Simulation summary

crystal & symmetry & method & remark & bulk over shear modulus & longitudinal sound speed [km/s] & transverse sound speed [km/s] & mean sound speed [km/s] & Debye temperature [K] & minimum lattice thermal conductivity [W/(m K)] \\
\hline
Mn2AgAl3 & P4/mmm & r²SCAN & metallic, and in good metals electrons carry most of the heat & 1.62 & 5.76 & 3.35 & 3.72 & 453 & 1.2 \\
Ho7Au2Te2 & C2/m & r²SCAN & metallic, and in good metals electrons carry most of the heat & 1.81 & 3.37 & 1.90 & 2.12 & 209 & 0.44 \\
Ag₂AlF₅ & Immm & r²SCAN & - & 3.25 & 4.42 & 2.06 & 2.32 & 295 & 0.86 \\
C₁₄H₁₈Ag₂I₄N₂ & P-1 & r²SCAN+rVV10 & - & 3.28 & 2.52 & 1.17 & 1.32 & 167 & 0.49 \\
Pd₅Sn₇ & I4mm & r²SCAN & metallic, and in good metals electrons carry most of the heat & 2.98 & 3.97 & 1.91 & 2.15 & 232 & 0.57 \\
Na10EuSn12 & I-43m & r²SCAN & - & 1.89 & 3.07 & 1.71 & 1.91 & 181 & 0.37 \\
NiTe₆V₂ & C2/m & r²SCAN+rVV10 & metallic, and in good metals electrons carry most of the heat & 2.29 & 2.83 & 1.49 & 1.66 & 169 & 0.38 \\
Mg2MnSbO6 & P21/m & r²SCAN+U & - & 2.06 & 7.33 & 3.98 & 4.44 & 605 & 1.8 \\
Ba₃Pt₈Zn & R3m & r²SCAN & metallic, and in good metals electrons carry most of the heat & 3.67 & 3.33 & 1.49 & 1.68 & 183 & 0.47 \\
MoIr2Al8 & Immm & r²SCAN & metallic, and in good metals electrons carry most of the heat & 1.55 & 6.54 & 3.86 & 4.27 & 515 & 1.3 \\
Cs4RbH5 & R-3m & r²SCAN+rVV10 & - & 1.52 & 2.44 & 1.45 & 1.60 & 153 & 0.31 \\
KFe(SO₄)₂·H₂O & P2₁/m & r²SCAN+U & - & 1.68 & 4.62 & 2.66 & 2.95 & 384 & 1.1 \\